Computed values

| Crystal | Space group | Case | Functional | Remark | Result |
|---|---|---|---|---|---|
| tetragonal Ga<sub>6</sub>Sc | P4/nbm | - | r²SCAN | - | L* 85; color coordinate a* 1; CIE b* -2; CIELAB chroma 2 |
| orthorhombic AuIn<sub>2</sub>Pt<sub>2</sub> | Immm | - | r²SCAN | - | density of electronic states at ε<sub>F</sub> 0.34 per eV per atom |
| hexagonal CuNbSe<sub>2</sub> | P6<sub>3</sub>mc | - | r²SCAN | - | ⟨V<sub>Bader</sub>⟩(Cu) 14.2 Å3; ⟨V<sub>Bader</sub>⟩(Nb) 15.0 Å3; ⟨V<sub>Bader</sub>⟩(Se) 23.1 Å3 |
| orthorhombic Ta<sub>2</sub>V | Cmcm | - | r²SCAN | - | Im ε<sub>inter</sub> at ħω = 3 eV 20; Im ε<sub>inter</sub> at ħω = 5 eV 12 |
| monoclinic Ag<sub>2</sub>BiLaS<sub>4</sub> | P2/m | - | r²SCAN + SOC | The undoped crystal's own electrons and holes change the coefficient by 10 μV/K or more up to 10¹⁹ per cm³ at 900 K, and the second set's often at heavier doping and lower temperature too. Those values hang on the gap, and on giving electrons and holes the same relaxation time. r2SCAN usually makes a gap too narrow. HSE06 gives these bands a gap of 1.05 eV | undoped thermopower at 600 K with ∇T along the direction of best electrical conduction -204 μV/K; undoped thermopower at 900 K with ∇T along the direction of best electrical conduction -164 μV/K; intrinsic Seebeck coefficient along the second most conductive axis at 600 K 327 μV/K; intrinsic Seebeck coefficient along the second most conductive axis at 900 K 237 μV/K; undoped Seebeck coefficient along the third-best conducting direction at 600 K 351 μV/K; undoped Seebeck coefficient along the third-best conducting direction at 900 K 246 μV/K |
| tetragonal InRh<sub>4</sub>SnZn<sub>2</sub> | P4/mmm | - | r²SCAN | - | mean atomic volume 14.9 A^3/atom |
| Au3CuAg2 | C2/m | +1.5% uniaxial strain along [010] | GGA-PBEsol | - | lowest optical-branch frequency at the BZ center (negative for an imaginary mode) 65.25 cm-1 |
| tetragonal Al<sub>8</sub>Fe<sub>4</sub>Zr | I4/mmm | - | r²SCAN | - | magnetization M 0.49 Bohr magnetons per atom |
| hexagonal Ge<sub>2</sub>MnTi<sub>6</sub> | P-62m | - | r²SCAN | - | principal EFG component V<sub>zz</sub> at the Mn site 4.03 ×10²¹ V/m²; Mn-site field-gradient asymmetry parameter 0.00; size of the Mn NMR quadrupolar coupling C<sub>Q</sub> 32.1 MHz; Mn NQR frequency ν<sub>NQR</sub> (highest line) 9.64 MHz; principal EFG component V<sub>zz</sub> at the Ge site 6.54 ×10²¹ V/m²; Ge-site field-gradient asymmetry parameter 0.00 |
| tetragonal AuGaSe<sub>2</sub> | I-42d | - | r²SCAN | - | crystal density 7.184 g/cm3; average nearest-neighbour interatomic distance 2.479 Å; unit-cell parameter a 5.914 Å; c lattice constant 11.22 Å; average bond length from Se to its 4 closest atoms 2.521 Å |
| tetragonal PPt<sub>5</sub>Zn | P4/mmm | - | r²SCAN | - | Pt RMS displacement per axis at 0 K 0.030 Å; Zn RMS displacement per axis at 0 K 0.046 Å; P RMS displacement per axis at 0 K 0.045 Å |
| monoclinic MnNa<sub>2</sub>S<sub>4</sub>Sn | C2 | - | r²SCAN+rVV10 | - | closest Mn–S contact distance 2.41 Å; closest Sn–S contact distance 2.41 Å; closest Na–S contact distance 2.73 Å |
| orthorhombic AuNbV | Fmm2 | - | r²SCAN | - | density of electronic states at ε<sub>F</sub> 0.64 per eV per atom |
| La2Ni3IrGe4 | P-4m2 | - | r²SCAN | - | d ln M/d ln V 2.53; incompressibility K 128 GPa |
| monoclinic Cs<sub>2</sub>Li<sub>2</sub>O<sub>4</sub>Sn | C2/m | - | r²SCAN | - | mean atomic volume 15.1 A^3/atom |
| Pmmn RuB2(110) on Ibam SiS2(110) | - | - | r²SCAN+rVV10 with HSE06 band edges | this method failed a lab check: a barrier's change between two metals on one substrate | Schottky barrier to the conduction band 1.15 eV; Schottky barrier to the valence band 2.73 eV |
| tetragonal Au<sub>2</sub>Nb<sub>5</sub> | I4/mmm | - | r²SCAN | - | closest Nb–Au contact distance 2.84 Å; d<sub>NN</sub>(Nb–Nb) 2.84 Å |
| orthorhombic AlRuZr | Cmcm | - | r²SCAN | - | principal EFG component V<sub>zz</sub> at the Zr site 7.35 ×10²¹ V/m²; Zr-site field-gradient asymmetry parameter 0.21; size of the Zr NMR quadrupolar coupling C<sub>Q</sub> 31.3 MHz; Zr NQR frequency ν<sub>NQR</sub> (highest line) 9.30 MHz; principal EFG component V<sub>zz</sub> at the Ru site -3.17 ×10²¹ V/m²; Ru-site field-gradient asymmetry parameter 0.62 |
| hexagonal La<sub>4</sub>O<sub>13</sub>Si<sub>3</sub>Sr | P6<sub>3</sub> | - | r²SCAN | - | maximum thickness-shear-mode (TSM) coupling coefficient k² 0.1 %; highest transverse thin-film piezoelectric coefficient e<sub>31</sub>,f 0.17 C m⁻²; largest energy harvesting figure of merit e<sub>31</sub>,f²/ε 0.24 GPa |
| CoRu3Ir12 | P4/mmm | - | r²SCAN | - | density of electronic states at ε<sub>F</sub> 0.80 per eV per atom |
| cubic AlFeRuTa | F-43m | - | r²SCAN | - | position of the strongest infrared absorption band 197 cm-1; integrated intensity of the strongest infrared absorption band 2240 km/mol; total infrared absorption intensity 3891 km/mol; maximum polar LO phonon wavenumber 361 cm-1 |
| CaIn4Pb4 | I4/mmm | (301) surface | r²SCAN | - | γ<sub>surf</sub> 0.34 J m⁻² |
| monoclinic As<sub>2</sub>Bi<sub>3</sub>Ca<sub>3</sub>PS<sub>3</sub> | Cm | - | HSE | - | unit-cell parameter a 7.138 Å; b-axis length 12.36 Å; c lattice constant 7.315 Å; crystal density 5.571 g/cm3; average nearest-neighbour interatomic distance 2.784 Å; β (conventional cell) 109.0 ° |
| hexagonal MgMn<sub>6</sub>Si<sub>6</sub> | P6/mmm | - | r²SCAN | - | density of electronic states at ε<sub>F</sub> 0.44 per eV per atom |